First-principles data

r²SCAN+rVV10 run on ErNaCl4 (P2/c) finished: heat capacity at 50 K and constant volume = 55.8 J/(mol K), heat capacity at 100 K and constant volume = 101.4 J/(mol K), heat capacity at 200 K and constant volume = 133.2 J/(mol K), heat capacity at 298 K and constant volume = 141.6 J/(mol K), heat capacity at 600 K and constant volume = 147.6 J/(mol K), heat capacity at 1000 K and constant volume = 148.8 J/(mol K)
r2SCAN run on Ti6C2N (P42/mnm) finished: heat capacity at 50 K and constant volume = 13.5 J/(mol K), heat capacity at 100 K and constant volume = 63.9 J/(mol K), heat capacity at 200 K and constant volume = 135.9 J/(mol K), heat capacity at 298 K and constant volume = 171.9 J/(mol K), heat capacity at 600 K and constant volume = 208.8 J/(mol K), heat capacity at 1000 K and constant volume = 218.7 J/(mol K)
r²SCAN+U run on VOF (vanadium(III) oxyfluoride) (P2_1) finished: heat capacity at 50 K and constant volume = 4.8 J/(mol K), heat capacity at 100 K and constant volume = 20.1 J/(mol K), heat capacity at 200 K and constant volume = 45.3 J/(mol K), heat capacity at 298 K and constant volume = 57.9 J/(mol K), heat capacity at 600 K and constant volume = 69.6 J/(mol K), heat capacity at 1000 K and constant volume = 72.9 J/(mol K)
r2SCAN run on Y2Pd2O7 (Fd-3m) finished: heat capacity at 50 K and constant volume = 22 J/(mol K), heat capacity at 100 K and constant volume = 74 J/(mol K), heat capacity at 200 K and constant volume = 157 J/(mol K), heat capacity at 298 K and constant volume = 206 J/(mol K), heat capacity at 600 K and constant volume = 253 J/(mol K), heat capacity at 1000 K and constant volume = 266 J/(mol K)
r2SCAN run on NaBO2 (sodium metaborate) (R-3c) finished: heat capacity at 50 K and constant volume = 12.0 J/(mol K), heat capacity at 100 K and constant volume = 32.0 J/(mol K), heat capacity at 200 K and constant volume = 52.4 J/(mol K), heat capacity at 298 K and constant volume = 64.4 J/(mol K), heat capacity at 600 K and constant volume = 83.6 J/(mol K), heat capacity at 1000 K and constant volume = 92.8 J/(mol K); vs observed: heat capacity = 65.9 J/(mol K) (298.15 K)
r2SCAN run on ordered PtSe0.5S0.5 (P-4m2) finished: heat capacity at 50 K and constant volume = 13.6 J/(mol K), heat capacity at 100 K and constant volume = 27.0 J/(mol K), heat capacity at 200 K and constant volume = 40.4 J/(mol K), heat capacity at 298 K and constant volume = 45.0 J/(mol K), heat capacity at 600 K and constant volume = 48.6 J/(mol K), heat capacity at 1000 K and constant volume = 49.4 J/(mol K)
r2SCAN run on BaZn2(PO4)2 (P21/c) finished: heat capacity at 50 K and constant volume = 55 J/(mol K), heat capacity at 100 K and constant volume = 110 J/(mol K), heat capacity at 200 K and constant volume = 179 J/(mol K), heat capacity at 298 K and constant volume = 222 J/(mol K), heat capacity at 600 K and constant volume = 285 J/(mol K), heat capacity at 1000 K and constant volume = 308 J/(mol K)
r2SCAN run on TiSc4N4 (I4/m) finished: heat capacity at 50 K and constant volume = 8.1 J/(mol K), heat capacity at 100 K and constant volume = 51.3 J/(mol K), heat capacity at 200 K and constant volume = 133.2 J/(mol K), heat capacity at 298 K and constant volume = 172.8 J/(mol K), heat capacity at 600 K and constant volume = 209.7 J/(mol K), heat capacity at 1000 K and constant volume = 218.7 J/(mol K)
r²SCAN+rVV10 run on CaBa2P2 (P2_1/c) finished: heat capacity at 50 K and constant volume = 49.5 J/(mol K), heat capacity at 100 K and constant volume = 86.0 J/(mol K), heat capacity at 200 K and constant volume = 111.5 J/(mol K), heat capacity at 298 K and constant volume = 118.5 J/(mol K), heat capacity at 600 K and constant volume = 123.0 J/(mol K), heat capacity at 1000 K and constant volume = 124.0 J/(mol K)
r²SCAN+U run on beta-cobaltous sulfate (CoSO4) finished: heat capacity at 50 K and constant volume = 15.0 J/(mol K), heat capacity at 100 K and constant volume = 42.6 J/(mol K), heat capacity at 200 K and constant volume = 76.2 J/(mol K), heat capacity at 298 K and constant volume = 97.2 J/(mol K), heat capacity at 600 K and constant volume = 128.4 J/(mol K), heat capacity at 1000 K and constant volume = 141.0 J/(mol K); vs observed: CoSO4 (α, Cmcm): heat capacity = 103.22 J/(mol K) (298.15 K, low-temperature calorimetry)
r²SCAN+U run on delafossite copper(I) ferrite (CuFeO2) (R-3m) finished: heat capacity at 50 K and constant volume = 16.0 J/(mol K), heat capacity at 100 K and constant volume = 35.6 J/(mol K), heat capacity at 200 K and constant volume = 64.0 J/(mol K), heat capacity at 298 K and constant volume = 78.8 J/(mol K), heat capacity at 600 K and constant volume = 93.6 J/(mol K), heat capacity at 1000 K and constant volume = 97.2 J/(mol K); vs observed: heat capacity = 19.13 cal/(mol K) (298 K)
r2SCAN run on Ni4ZrHf2Sb4 (I-42m) finished: heat capacity at 50 K and constant volume = 70 J/(mol K), heat capacity at 100 K and constant volume = 173 J/(mol K), heat capacity at 200 K and constant volume = 241 J/(mol K), heat capacity at 298 K and constant volume = 258 J/(mol K), heat capacity at 600 K and constant volume = 271 J/(mol K), heat capacity at 1000 K and constant volume = 273 J/(mol K)
r2SCAN run on Ir2CaO6 (P-31m) finished: heat capacity at 50 K and constant volume = 25.2 J/(mol K), heat capacity at 100 K and constant volume = 65.7 J/(mol K), heat capacity at 200 K and constant volume = 130.5 J/(mol K), heat capacity at 298 K and constant volume = 168.3 J/(mol K), heat capacity at 600 K and constant volume = 207.0 J/(mol K), heat capacity at 1000 K and constant volume = 217.8 J/(mol K)
r2SCAN run on Ba2GeSi3O10 (P2_1) finished: heat capacity at 50 K and constant volume = 62 J/(mol K), heat capacity at 100 K and constant volume = 130 J/(mol K), heat capacity at 200 K and constant volume = 219 J/(mol K), heat capacity at 298 K and constant volume = 274 J/(mol K), heat capacity at 600 K and constant volume = 350 J/(mol K), heat capacity at 1000 K and constant volume = 379 J/(mol K)
r2SCAN run on BaTeO4 (P21/c) finished: heat capacity at 50 K and constant volume = 27.0 J/(mol K), heat capacity at 100 K and constant volume = 55.2 J/(mol K), heat capacity at 200 K and constant volume = 92.4 J/(mol K), heat capacity at 298 K and constant volume = 114.6 J/(mol K), heat capacity at 600 K and constant volume = 138.6 J/(mol K), heat capacity at 1000 K and constant volume = 145.2 J/(mol K)
r²SCAN+U run on VRbOF3 (Pbam) finished: heat capacity at 50 K and constant volume = 36.6 J/(mol K), heat capacity at 100 K and constant volume = 70.8 J/(mol K), heat capacity at 200 K and constant volume = 107.4 J/(mol K), heat capacity at 298 K and constant volume = 124.2 J/(mol K), heat capacity at 600 K and constant volume = 141.0 J/(mol K), heat capacity at 1000 K and constant volume = 146.4 J/(mol K)